tetragonal NbPd2Pt (I4/mmm) was studied in r²SCAN, where its cell volume V equals 123.3 Å³, its number of formula units Z equals 2 and its volume per atom equals 15.41 Å³. Within GGA-PBEsol, monoclinic CuZr3Te6 (C2/m) is found to have a cell volume V (40 atoms) of 1106 Å³. Within r2SCAN+SOC, C16 Al2Cu is found to have a cell volume V of 172.8 Å³ and a number of formula units Z of 4. monoclinic Li7I8 (C2) was studied in r2SCAN+D4, where its cell volume V (Z = 4) equals 2004 Å³. CaYGaGeO6 (Pm) was studied in r²SCAN, where its cell volume V equals 214.4 Å³ and its number of atoms in the cell equals 20. Within r²SCAN, cubic In3TeS3 (I-43m) is found to have a cell volume V of 1370 Å³, a number of formula units Z of 8 and a volume per atom of 24.47 Å³. Within r2SCAN+rVV10, Ge2SSe (Pmc21) is found to have a cell volume V (8 atoms) of 179.1 Å³ and a volume per atom of 22.39 Å³. tetragonal CaPbTi2O6 (P4/mmm) was studied in DFT-LDA, where its cell volume V equals 114.0 Å³ and its number of formula units Z equals 1.